First-principles data

- CuZr4In in P4/mmm: PET-OMat-S (machine-learned potential) volume of the conventional unit cell 127.3 Å³, number of formula units Z 1
- face-centered cubic aluminum: PET-OMAD-S (machine-learned potential) volume of the conventional unit cell 64.72 Å³, number of atoms in the cell 4, volume per atom 16.18 Å³
- SnSi3Ge4 in P-43m: GFN1-xTB (tight binding) cell volume V 192.6 Å³, number of formula units Z 1
- Ca3Al2GaSi2TaO14 in C2: SevenNet-0 (machine-learned potential) volume of the unit cell 573.8 Å³, number of formula units Z 2, volume per atom 12.47 Å³
- chromium(III) iodide in P3112: MACE-MPA-0+D3(BJ) (machine-learned potential) cell volume 795.6 Å³, number of atoms in the cell 24
- NbTiZrScC4 in Imma: r2SCAN+rVV10 volume of the conventional unit cell 372.1 Å³, number of formula units Z 4
- Ir2CoNiO6 in P21/m: r2SCAN+U volume of the conventional unit cell 215.4 Å³, number of formula units Z 2, volume per atom 10.77 Å³
- Ba2TlNbO6 in I4/m: r2SCAN unit cell volume 299.3 Å³, number of atoms in the cell 20
- YLiTe2 in P3m1: PBE unit cell volume (Z = 1) 126.6 Å³
- Co2Ir2Ni in Cm: PET-OMat-S (machine-learned potential) unit cell volume 123.3 Å³, number of atoms in the cell 10, volume per atom 12.33 Å³
- Zr2Pt3Pd3 in Pmmm: LAK unit-cell volume (Z = 1) 135.5 Å³
- Cd2AsCl in P3m1: PBEsol+D3(BJ) unit cell volume (Z = 1) 108.0 Å³, volume per atom 27.01 Å³
- Cs3FeI3Br2F in Pc: r2SCAN+U volume of the unit cell (Z = 2) 839.4 Å³, volume per atom 41.97 Å³
- In4Al3N4P3 in Imm2: r2SCAN+rVV10 cell volume V 479.5 Å³, number of formula units Z 2
- ZrMg4GeO8 in I-4: rigid-ion Morse (force field) unit-cell volume (Z = 2) 371.4 Å³
- zinc orthotitanate in C2: r2SCAN volume of the unit cell 1207 Å³, number of formula units Z 16, volume per atom 10.78 Å³
- TiSiO4 in P63mc: rigid-ion Morse (force field) cell volume V 240.2 Å³, number of atoms in the cell 12
- Hg3As4O8 in P21/c: r2SCAN+rVV10 unit cell volume (30 atoms) 553.8 Å³
- Au4In2SnSb in Pmm2: PBEsol volume of the unit cell 169.9 Å³, number of atoms in the cell 8
- Y2AuIr in Fm-3m: r2SCAN unit-cell volume 342.2 Å³, number of formula units Z 4, volume per atom 21.39 Å³
- GaAlB2N4 in P-42m: MACE-MPA-0 (machine-learned potential) cell volume (8 atoms) 66.69 Å³, volume per atom 8.336 Å³
- HgSr2As2 in Cmc21: SG4 conventional cell volume (20 atoms) 558.7 Å³
- T′-CuEu2O4: r2SCAN cell volume V 180.2 Å³, number of atoms in the cell 14
- SnInZn2Pd4 in P4/mmm: GAM cell volume (8 atoms) 134.0 Å³